DFT results

Calculations on BCo (Pnma, No. 62) with MACE-MPA-0 (machine-learned potential) yield a volume of the conventional unit cell (Z = 4) of 62.07 Å³ and a volume per atom of 7.758 Å³.
With r²SCAN+U+rVV10, we obtain for NiMo2O7 (P2/c) a cell volume V of 441.6 Å³, a number of formula units Z of 4 and a volume per atom of 11.04 Å³.
With r²SCAN+rVV10, we obtain for CuCoMnTe3 (P21/m) a unit-cell volume (12 atoms) of 284.0 Å³.
With r2SCAN meta-GGA, we obtain for P10RaSi7 (P1, No. 1) a cell volume of 376.7 Å³ and a number of formula units Z of 1.
Calculations on B6Ti2V (P6/mmm, No. 191) with MS2 yield a unit cell volume of 74.20 Å³, a number of formula units Z of 1 and a volume per atom of 8.244 Å³.
With r2SCAN meta-GGA, we obtain for BGe3N3O3 (P6_3/m, No. 176) a unit cell volume of 247.0 Å³ and a number of formula units Z of 2.
Calculations on CoFeMn2 (Pmm2, No. 25) with PET-OMat-S (machine-learned potential) yield a unit cell volume (Z = 1) of 41.56 Å³.
Calculations on Cd2CuInS4 (I-42m, No. 121) with vdW-DF yield a unit cell volume (16 atoms) of 409.0 Å³ and a volume per atom of 25.57 Å³.
With PET-OMAD-S (machine-learned potential), we obtain for KP6 (Pm-3m, No. 221) a volume of the unit cell (7 atoms) of 197.3 Å³.
Calculations on SrAuF4 (I4/mcm) with r2SCAN meta-GGA yield a unit cell volume of 380.4 Å³ and a number of formula units Z of 4.
Calculations on corundum-type Co2O3 with r2SCAN meta-GGA yield a volume of the unit cell (hexagonal axes, 30 atoms) of 252.6 Å³ and a volume per atom of 8.420 Å³.
Calculations on MgZnGeS4 (Imma) with r2SCAN meta-GGA yield a cell volume V (Z = 4) of 549.3 Å³.